Computed values

We ran MACE-MPA-0 (machine-learned potential) on O6SnTiZn2 (R3, #146) and found that its unit cell volume (hexagonal axes, 30 atoms) is 341.4 Å³ and its volume per atom is 11.38 Å³. When Ag2I4MoO14 (C2/c, #15) is calculated with HSE06+D3, the unit cell volume (84 atoms) is 1208 Å³. When Ir2Pt2Rh3 (C2/m, #12) is calculated with HSE06 hybrid DFT, the unit cell volume is 197.0 Å³, the number of formula units Z is 2 and the volume per atom is 14.07 Å³. When KLaMg2O4 (P4/mmm, #123) is calculated with PET-OMat-S (machine-learned potential), the unit cell volume (8 atoms) is 120.2 Å³. We ran DFT (PBE) on Li2NbO6Ta (R3, #146) and found that its unit cell volume (hexagonal axes) is 324.6 Å³ and its number of formula units Z is 3. When K5CuO2Te (P4/mmm) is calculated with MACE-MPA-0 (machine-learned potential), the unit cell volume is 265.4 Å³ and the number of formula units Z is 1. When Th2RuAl3 (P63/mmc) is calculated with r2SCAN meta-GGA, the unit cell volume (12 atoms) is 243.2 Å³. We ran DFT (PBEsol) on Ag2Sc (I4/mmm, #139) and found that its unit cell volume is 108.1 Å³ and its number of atoms in the cell is 6. We ran r2SCAN+rVV10 on Cl5Cs2In3 (C2/m, #12) and found that its unit cell volume is 668.2 Å³, its number of atoms in the cell is 20 and its volume per atom is 33.41 Å³. When Cs2Cd2Br5Cl (I4/mmm) is calculated with r2SCAN meta-GGA, the unit cell volume is 665.1 Å³ and the number of formula units Z is 2. We ran DFT (PBE) on B2 CoTi (Pm-3m, #221) and found that its unit cell volume is 26.58 Å³ and its number of atoms in the cell is 2. When Mo3O12Y2 (C2/c, #15) is calculated with r2SCAN meta-GGA, the unit cell volume is 909.2 Å³ and the number of formula units Z is 4. We ran r2SCAN+D3(BJ) on SrTl (Pm-3m, #221) and found that its unit cell volume is 65.56 Å³, its number of atoms in the cell is 2 and its volume per atom is 32.78 Å³. We ran DFT (PBEsol) on NbPt2 (Immm) and found that its unit cell volume is 93.25 Å³, its number of formula units Z is 2 and its volume per atom is 15.54 Å³. We ran r2SCAN meta-GGA on CoHfSi (Pnma, #62) and found that its unit cell volume (12 atoms) is 170.6 Å³. We ran GFN1-xTB (tight binding) on Ga4AlP3As2 (Imm2) and found that its unit cell volume (20 atoms) is 454.6 Å³ and its volume per atom is 22.73 Å³. When Au2PSe (R-3m, #166) is calculated with HISS, the unit cell volume (hexagonal axes) is 220.8 Å³, the number of atoms in the cell is 12 and the volume per atom is 18.40 Å³. When Br2NbSe2 (P-1, #2) is calculated with r2SCAN+rVV10, the unit cell volume (10 atoms) is 261.0 Å³. We ran DFT (PBEsol) on FeMnV4W2 (Pmm2, #25) and found that its unit cell volume (Z = 1) is 102.9 Å³. We ran HISS on A15 GaV3 and found that its unit cell volume is 105.1 Å³ and its number of atoms in the cell is 8. When MgS2 (R-3m, #166) is calculated with DFT (PBEsol), the unit cell volume (hexagonal axes, Z = 3) is 182.5 Å³ and the volume per atom is 20.28 Å³. We ran DFT (PBEsol) on C2Hf3N2Ta (R-3m, #166) and found that its unit cell volume (hexagonal axes, 24 atoms) is 274.7 Å³. When Au (Fm-3m, #225) is calculated with DFT (PBE), the unit cell volume (4 atoms) is 71.62 Å³. We ran rev-vdW-DF2 on gamma′-Co3Ta and found that its unit cell volume (4 atoms) is 47.05 Å³. We ran r2SCAN meta-GGA on SiTi2 (I4/mcm, #140) and found that its unit cell volume is 185.0 Å³, its number of atoms in the cell is 12 and its volume per atom is 15.42 Å³. When Bi2Pt3Se2 (I2_13, #199) is calculated with DFT (PBE), the unit cell volume (Z = 4) is 653.2 Å³. When Al3Sc2Zr (Imma, #74) is calculated with r2SCAN meta-GGA, the unit cell volume (24 atoms) is 462.7 Å³. When Ga3InTe4 (P3m1, #156) is calculated with PET-OMat-S+D3(BJ) (machine-learned potential), the unit cell volume is 248.5 Å³ and the number of formula units Z is 1. When NaNiSn (P4/nmm) is calculated with r2SCAN meta-GGA, the unit cell volume (Z = 2) is 131.9 Å³ and the volume per atom is 21.99 Å³. When Sb4SeTe5 (R-3m) is calculated with rVV10, the unit cell volume (hexagonal axes, 30 atoms) is 993.9 Å³. When CuInS4Sb (Imma, #74) is calculated with PET-OMat-S (machine-learned potential), the unit cell volume (28 atoms) is 609.2 Å³. When PdPt6 (C2/m, #12) is calculated with r2SCAN meta-GGA, the unit cell volume (14 atoms) is 213.7 Å³.